Calculated properties

Mg2 Se4 Sn1 (Pnma, no. 62)
functional: r2SCAN+rVV10
unit cell volume (28 atoms): 697.8 Å³

defect chalcopyrite zinc indium telluride
functional: r2SCAN+rVV10
cell volume (Z = 2): 467.7 Å³
volume per atom: 33.41 Å³

N2 Nb1 Ti1 (P4/mmm, no. 123)
functional: rev-vdW-DF2
volume of the unit cell: 40.96 Å³
number of atoms in the cell: 4

B2 ruthenium monosilicide
functional: MACE-MPA-0 (machine-learned potential)
unit-cell volume (2 atoms): 25.23 Å³

Mn1 O8 Tc3 (C2/m, no. 12)
functional: r2SCAN
unit cell volume: 253.9 Å³
number of formula units Z: 2

YNiHgSn2 (I-4m2)
functional: HSE06
unit-cell volume (Z = 2): 223.2 Å³

ordered Ba0.5Sr0.5Cl2 (Pmn2_1, no. 31)
functional: r2SCAN+rVV10
unit cell volume: 326.8 Å³
number of atoms in the cell: 12

wurtzite indium monoarsenide
functional: PET-MAD-S 1.6+D3(BJ) (machine-learned potential)
cell volume (Z = 2): 112.0 Å³

Ag2 S2 Se2 Si1 Zn1 (C2, no. 5)
functional: HSE06
unit cell volume (Z = 2): 362.4 Å³
volume per atom: 22.65 Å³

NbCuAg (P63/mmc)
functional: r2SCAN
unit-cell volume: 91.87 Å³
number of formula units Z: 2

Cl6 Cs1 Hf1 Rb1 (F-43m, no. 216)
functional: r2SCAN+D3(BJ)-ATM
unit cell volume (36 atoms): 1074 Å³

K3AsS4 (I-43m)
functional: LDA
unit cell volume: 404.7 Å³
number of atoms in the cell: 16